Calculated properties

According to r²SCAN+U, MoHf2CeO8 (space group Cmmm) has an energy above the ground-state hull of 114 meV atom⁻¹ and a volumetric mass density of 7.63 g/cc.
At the r²SCAN+U level, Na2Np2O7 (sodium dineptunate) (space group C2/m) shows an energy above the ground-state hull of 0.0 meV atom⁻¹ and a volumetric mass density of 6.71 g/cc.
According to r²SCAN, Cu2GdKF8 (space group I422) has an energy above the ground-state hull of 20 meV atom⁻¹, a cohesive energy of 4.55 eV per atom and a volumetric mass density of 4.74 g/cc.
At the r²SCAN level, CsTl2LaF6 (space group R3) shows an energy above the ground-state hull of 90 meV atom⁻¹, a cohesive energy of 4.46 eV per atom, a volumetric mass density of 5.66 g/cc and a formation energy with SOC of -3.017 eV per atom.
According to r²SCAN+U+rVV10, PuCuCl6 (space group C2/m) has an energy above the ground-state hull of 52 meV atom⁻¹, a volumetric mass density of 4.21 g/cc and a formation energy with SOC of -1.531 eV per atom.
According to r²SCAN, Pu2ThO6 (space group P-3m1) has an energy above the ground-state hull of 14 meV atom⁻¹, a cohesive energy of 7.04 eV per atom, a volumetric mass density of 11.02 g/cc and a formation energy with SOC of -3.756 eV per atom.
At the r²SCAN level, ScSrS2F (space group P4/mmm) shows an energy above the ground-state hull of 60 meV atom⁻¹, a cohesive energy of 5.35 eV per atom and a volumetric mass density of 3.46 g/cc.
At the r²SCAN+rVV10 level, Ni3Rb2Te4 (space group Fmmm) shows an energy above the ground-state hull of 33 meV atom⁻¹, a cohesive energy of 3.45 eV per atom, a volumetric mass density of 5.56 g/cc and a formation energy with SOC of -0.512 eV per atom.